First-principles data

τ-boride Sn₂Ni₂₁B₆ / r2SCAN / bulk modulus 236 GPa
Ti₄AlN₃ MAX phase / PBEsol / bulk modulus 213 GPa; vs experiment: bulk modulus = 185 GPa (sound velocities)
In₃Zr₄Sc₂ [C2/m, #12] / r2SCAN / bulk modulus 85 GPa
V₂NiS₆ [C2/m, #12] / r2SCAN+rVV10 / bulk modulus 48 GPa
InSr₂SbO₆ [C2/m, #12] / r2SCAN / bulk modulus 154 GPa
SnSc₂ [I4/mmm, #139] / r2SCAN / bulk modulus 70 GPa
PdMnHf₂ [P4/mmm, #123] / r2SCAN / bulk modulus 170 GPa
Pt5ZnP [P4/mmm] / r2SCAN / bulk modulus 233 GPa
Rh₃Mn₂Cd [P4/mmm, #123] / PET-OMat-S (machine-learned potential) / bulk modulus 147 GPa
C₁₂H₃₂O₂₂Yb₂ [P1̄, #2] / r2SCAN+rVV10 / bulk modulus 24 GPa
IrNb [P2₁/m, #11] / r2SCAN / bulk modulus 255 GPa; vs experiment: IrNb (CuAu type, P4/mmm): bulk modulus = 301 GPa
PrMn2O5 [Pbam] / r2SCAN+U / bulk modulus 167 GPa
BAsSe4 [I-4] / r2SCAN+rVV10 / bulk modulus 30 GPa
Al₂IrSr [Cmcm, #63] / r2SCAN / bulk modulus 66 GPa
Al₂ZnMgY₄ [R3̄m, #166] / r2SCAN / bulk modulus 62 GPa
Ir₂RhY₄ [R3̄m, #166] / r2SCAN / bulk modulus 105 GPa
Al₃ScYSi₂ [Cm, #8] / r2SCAN / bulk modulus 96 GPa
ZnLuGe [P6₃/mmc, #194], on the lattice of LaZnGe / PBEsol / bulk modulus 39 GPa
Ge₂Te₃ [P3̄1m, #162] / r2SCAN+rVV10 / bulk modulus 32 GPa
Al₆TaTi [P4/mmm, #123] / r2SCAN / bulk modulus 129 GPa
MgInAlF6 [P312] / r2SCAN / bulk modulus 44 GPa
GaZnRh₂Sc₄ [R3̄m, #166] / r2SCAN / bulk modulus 115 GPa
elpasolite BiAgCs₂Br₆ / vdW-DF2 / bulk modulus 21 GPa; vs experiment: bulk modulus = 27.3 GPa
MgEuGe [Pnma, #62] / r2SCAN / bulk modulus 48 GPa